Simulation summary

Formula  Space group  Method  Remark  Result
Mg2C3  Pnnm  r2SCAN+rVV10  -  cell volume V 124.5 Å³; number of atoms in the cell 10
RhAl2In  I-4m2  DFT (LDA)  -  cell volume V (8 atoms) 124.6 Å³
Cs2AgInCl6 double perovskite  Fm-3m  DFT (r2SCAN)  -  cell volume V 1164 Å³; number of atoms in the cell 40
NiRh5Zn6  Immm  DFT (r2SCAN)  -  cell volume V (24 atoms) 313.2 Å³; volume per atom 13.05 Å³
TiPtSi  F-43m  MACE-MPA-0 (machine-learned potential)  -  cell volume V 205.7 Å³; number of formula units Z 4; volume per atom 17.14 Å³
Na2ZnGe2Se6  I4/mcm  vdW-DF2  -  cell volume V (Z = 4) 1287 Å³
W4CoCu  R-3m  EAM (force field)  doubtful: it relaxed to a cell whose proportions differ from the given one's by over 8%  cell volume V (hexagonal axes) 308.0 Å³; number of atoms in the cell 18; volume per atom 17.11 Å³
YHf2Ta  Pmm2  DFT (PBE)  -  cell volume V 92.32 Å³; number of formula units Z 1
Ga7P5As2  R3m  DFT (PBEsol)  -  cell volume V (hexagonal axes) 874.0 Å³; number of atoms in the cell 42
YGaN2  P-3m1  DFT (PBEsol)  -  cell volume V (Z = 3) 142.6 Å³
ZnWO4  P2/c  r2SCAN+U  -  cell volume V 131.5 Å³; number of formula units Z 2; volume per atom 10.96 Å³
CdHg3O4  Pm  BEEF-vdW  -  cell volume V 135.7 Å³; number of formula units Z 1
dolomite (CaMg(CO3)2)  -  hybrid DFT (HSE06)  -  cell volume V (hexagonal axes, Z = 3) 322.2 Å³
Si5GeC2Sn2  Cm  MACE-MPA-0 (machine-learned potential)  -  cell volume V 375.8 Å³; number of formula units Z 2; volume per atom 18.79 Å³
EuCo2P2  I4/mmm  PET-OMat-S (machine-learned potential)  doubtful: it relaxed to a cell whose proportions differ from the given one's by over 8%  cell volume V (10 atoms) 155.1 Å³
M'-type YTaO4  -  PET-MAD-S 1.6+D3(BJ) (machine-learned potential)  -  cell volume V 145.7 Å³; number of formula units Z 2